First-principles data

Compound	Symmetry	Functional	Result
trigonal Ge7 Si5	P3m1, trigonal	Tersoff (force field)	volume of the conventional unit cell (12 atoms) 257.9 Å³
orthorhombic Co2 Mg6 Ni3 Rh1	Immm, orthorhombic	TM	volume of the unit cell (Z = 2) 326.1 Å³
rock-salt HfN	Fm-3m	RPBE	unit cell volume (Z = 4) 95.68 Å³
Ge2Pb9C	P3m1	PET-MAD-S 1.6 (machine-learned potential)	cell volume (Z = 1) 412.4 Å³
monoclinic Hf1 Se2 Te2 Zr1	Cm, monoclinic	r²SCAN+D3(BJ)	unit cell volume (12 atoms) 337.2 Å³; volume per atom 28.10 Å³
monoclinic Bi1 K1 O2	C2/c, monoclinic	r²SCAN	cell volume V 305.9 Å³; number of formula units Z 4
cubic In5 Sr1	F-43m, cubic	r²SCAN	unit-cell volume (Z = 4) 685.2 Å³
cubic Au4 Mg1 Sn1	F-43m, cubic	GGA-PBE	unit-cell volume (24 atoms) 489.4 Å³
triclinic Al8 Ga3 P12 Y1	P1, triclinic	B3LYP	volume of the conventional unit cell (Z = 1) 524.6 Å³; volume per atom 21.86 Å³
tetragonal Ag1 Pt2	I4/mmm, tetragonal	EAM (force field)	unit cell volume (Z = 2) 92.11 Å³
tetragonal Ga1 Mg2 Y1	P4/mmm, tetragonal	r²SCAN	unit cell volume (4 atoms) 89.28 Å³
orthorhombic Ag3 Sb1	Pmmn, orthorhombic	r²SCAN	unit cell volume (Z = 2) 155.7 Å³
rhombohedral Al3 Ga3 K2	R3m, rhombohedral	PET-MAD-S 1.6 (machine-learned potential)	volume of the conventional unit cell (hexagonal axes) 574.4 Å³; number of atoms in the cell 24
monoclinic Al1 In1 N5 Sc2 Y1	C2/m, monoclinic	r²SCAN	unit cell volume 469.1 Å³; number of formula units Z 4; volume per atom 11.73 Å³
1T-VTe2	P-3m1	r²SCAN+rVV10	volume of the conventional unit cell (3 atoms) 78.13 Å³
GaAl4N2As3	I-4m2	HSE	volume of the conventional unit cell 336.5 Å³; number of atoms in the cell 20
hexagonal Li1 P1 Pr1	P6_3/mmc, hexagonal	r²SCAN+rVV10	unit cell volume (Z = 2) 119.7 Å³
ReB3	P-6m2	r²SCAN	unit cell volume (Z = 1) 33.60 Å³
Hf3TaCN3	Pm-3m	r²SCAN+SOC	unit cell volume 92.14 Å³; number of formula units Z 1
trigonal Hf3 In2 Zr1	P-3m1, trigonal	GGA-PBEsol	cell volume 126.9 Å³; number of atoms in the cell 6
MgZnSeS	P3m1	r²SCAN+rVV10	unit cell volume 90.20 Å³; number of atoms in the cell 4; volume per atom 22.55 Å³
monoclinic As1 Sc4 Se4	C2/m, monoclinic	r²SCAN	volume of the conventional unit cell 404.2 Å³; number of atoms in the cell 18
monoclinic Bi1 Br3 La2 O3	P2_1/m, monoclinic	r²SCAN+D4	cell volume V 389.5 Å³; number of atoms in the cell 18
rhombohedral In4 S1 Se3	R3m, rhombohedral	LDA	volume of the unit cell (hexagonal axes, 24 atoms) 656.7 Å³; volume per atom 27.36 Å³